Calculated properties

trigonal Si₂Te₃ in P3̄1m, no. 162
functional: r2SCAN+D4
unit cell volume: 284.7 Å³
number of formula units Z: 2
volume per atom: 28.47 Å³